Calculations on Ag3 Ta1 Te4 (P-43m, No. 215) with r²SCAN+rVV10 yield a bulk modulus of 22 GPa.
Calculations on Ca1 Ge1 Se2 (P2₁/m, No. 11) with r²SCAN+rVV10 yield a mean electron effective mass of 0.36 m_e.
Calculations on a nickel-on-iron substitution (Ni_Fe) (4-fold site) in B2 Fe3 (P4/mbm, No. 127) (1 in 24) with r²SCAN yield a lattice constant a of 5.509 Å, a lattice constant c of 2.901 Å, a mean distance from the doped site to its 4 nearest neighbours of 2.169 Å and a change in volume per atom of -0.433 %.
Calculations on the (011) surface of Pd3(AsO4)2 (P-1) (ending in Pd over 2 O) with r²SCAN yield an empty surface states below conduction bottom of 0.63 eV and a tensile surface stress averaged over directions of 0.0 N/m.
Calculations on amorphous Ga18S49Se33 with r²SCAN+rVV10 (remark: a learned potential made the glass; this method failed its lab check; its conductivities tend to be low) yield a Allen-Feldman thermal conductivity (100 K) of 0.142 W/(m K), a Allen-Feldman thermal conductivity (150 K) of 0.152 W/(m K), a Allen-Feldman thermal conductivity (200 K) of 0.156 W/(m K), a Allen-Feldman thermal conductivity (250 K) of 0.159 W/(m K), a Allen-Feldman thermal conductivity (400 K) of 0.162 W/(m K) and a Allen-Feldman thermal conductivity (500 K) of 0.162 W/(m K).
Calculations on Pd4 Pt2 Sn1 (C2/m, No. 12) with r²SCAN yield an elastic constant (C44) of 64.4 GPa, an elastic constant (C55) of 44.7 GPa, an elastic constant (C66) of 83.4 GPa, an elastic constant (C15) of -25.5 GPa, an elastic constant (C25) of 5.9 GPa and an elastic constant (C35) of 22.4 GPa.
With r²SCAN+U, we obtain for YCo3O6 (C2/m) (at 300 K) a lattice thermal conductivity (a) of 46 W/(m K), a lattice thermal conductivity (b) of 36 W/(m K) and a lattice thermal conductivity (c) of 19 W/(m K).
With r²SCAN, we obtain for La2PtIn8 (P4/mmm) an electrons per atom (filled shells, In 5s) of 1.1, a band centre from the Fermi level (filled shells, In 5s) of -5.46 eV, an electrons per atom (filled shells, In 5p) of 1.8 and a band centre from the Fermi level (filled shells, In 5p) of -2.97 eV.
Calculations on H6 Mg1 Pb1 Sr1 (P3m1, No. 156) with GGA-PBEsol yield a computed smallest direct gap of 2.049 eV.
With r²SCAN+rVV10, we obtain for C4H12CuN10O8 (P21/c) a field gradient Vzz (Cu) of -4.34 ×10²¹ V/m², a field gradient's asymmetry (Cu) of 0.17, a quadrupole coupling size (Cu) of 23.1 MHz and a highest NQR line (Cu) of 11.6 MHz.
Calculations on Cl2 F2 K1 Mn1 (C2/m, No. 12) with DD-RSH-CAM (remark: not the ground state) yield a computed widest gap near the Fermi level of 5.480 eV, a computed gap between filled and empty levels of 5.480 eV and a largest spin moment on one atom of 3.545 μB.
Calculations on Ti₂AlN(10-10) on a GaSb(110) substrate with r²SCAN+rVV10 with HSE06 band edges (remark: this method failed a lab check: a barrier's change between two metals on one substrate) yield an electron barrier of 0.51 eV and a hole barrier of 0.11 eV.
With the RPA on formation and cohesion (on r²SCAN's orbitals), we obtain for Bi4 Sn1 Te7 (P-3m1, No. 164) a cohesive energy by the RPA of 2.66 eV per atom.
With r²SCAN, we obtain for Co1 Ni2 Pt6 (Fmmm, No. 69) a shear modulus of 99.3 GPa, a Young's modulus of 262 GPa, a Poisson ratio of 0.32, a density of 17.8 g/cm³, a hydrostatic bulk modulus of 242 GPa and a universal anisotropy index of 0.43.
Calculations on Ga1 Sc2 Zr1 (P4/mmm, No. 123) with r²SCAN yield a plasma frequency of 3.78 eV, a rms Fermi velocity of 3.78 ×10⁵ m/s, a resistivity times mean free path of 13.7 ×10⁻¹⁶ Ω m², a lowest plasma frequency of 2.67 eV, a highest plasma frequency of 4.22 eV and a resistivity times mean free path along best axis of 11.2 ×10⁻¹⁶ Ω m².
Calculations on Li5 O5 Pa1 (C2/m, No. 12) with r²SCAN yield an energy above hull of 19 meV/atom, a cohesive energy of 5.22 eV/atom, a density of 4.54 g/cm³ and a formation energy with spin-orbit coupling of -2.643 eV/atom.
Calculations on W2MoS6 (P3m1) with r²SCAN+rVV10 yield a formation energy of -0.93 eV/atom.
Calculations on Ag1 F1 O2 (Cmcm, No. 63) with r²SCAN+rVV10 yield an energy above hull of 70 meV/atom, a cohesive energy of 2.99 eV/atom and a density of 5.09 g/cm³.
Calculations on Dy1 Ge2 Ni2 (I4/mmm, No. 139) with r²SCAN yield a bulk modulus of 132 GPa.
With r²SCAN+rVV10, we obtain for Cl5 Cu1 Rb3 (Ibam, No. 72) a magnetisation of 0.044 T.
Calculations on NiPd5 (R32) with r²SCAN yield a density of 11.3 g/cm³.
With r²SCAN, we obtain for CaLaO2(O2) (Cm) an other spins edge below the valence band top of 0.32 eV and an other spins edge above the conduction band bottom of 4.05 eV.
With r²SCAN, we obtain for Hf1 Re1 Ta1 (031) (Imma, No. 74) a work function of 3.64 eV.
With HSE, we obtain for a pair made of gold at a substitutional site and bismuth at a substitutional site (Au_Si–Bi_Si) in diamond cubic Si a net spin moment (charge -1) of 1 μB.